Computed values

- La$_{2}$RhPdGe$_{4}$ (lanthanum rhodium palladium germanide) [Amm2, no. 38]: DFT-r2SCAN imaginary part of the interband dielectric function at 3 eV 11, imaginary part of the interband dielectric function at 5 eV 9.2